Li2PtH4 (P4/mmm) / r²SCAN / conventional cell volume (7 atoms) 64.96 Å³
NaSrZn2F8 (I-4) / r²SCAN / conventional cell volume 325.7 Å³ / number of formula units Z 2
Al3NSb2 (I-4m2) / GGA-PBEsol / conventional cell volume (12 atoms) 249.7 Å³
Zr2NS (P4/mmm) / PET-OMAD-S (machine-learned potential) / conventional cell volume (Z = 1) 58.41 Å³
Si3O4 (C2) / r²SCAN / conventional cell volume 188.9 Å³ / number of atoms in the cell 14
AgAlTe2 (Pmn21) / r2SCAN+SOC / conventional cell volume 248.6 Å³ / number of atoms in the cell 8 / volume per atom 31.07 Å³
Ru2Pd2SbAs (P-4m2) / MS-B86bl / conventional cell volume (6 atoms) 102.1 Å³
WRh (P4/mmm) / r²SCAN / conventional cell volume (2 atoms) 29.26 Å³
Zr4Ni7Ge6 (Im-3m) / r²SCAN / conventional cell volume (34 atoms) 492.7 Å³ / volume per atom 14.49 Å³
Sn2Ge3Pb3 (Pm) / SevenNet-0 (machine-learned potential) / conventional cell volume 277.3 Å³ / number of formula units Z 1
Fe5Si (C2/m) / N12 / conventional cell volume (12 atoms) 129.5 Å³
Ba3Ru2O7 (I4/mmm) / GGA-PBEsol / conventional cell volume (24 atoms) 332.5 Å³
CaScSb (I4/mmm) / GGA-PBEsol / conventional cell volume 320.3 Å³ / number of atoms in the cell 12 / volume per atom 26.69 Å³
ZrPd3Hg4 (I4/mmm) / GGA-PBEsol / conventional cell volume (Z = 2) 292.3 Å³
BeSn2N2 (P2_1) / r2SCAN+rVV10 / conventional cell volume (20 atoms) 298.6 Å³
MoPd4 (R-3m) / HSE / conventional cell volume (hexagonal axes) 223.6 Å³ / number of formula units Z 3 / volume per atom 14.91 Å³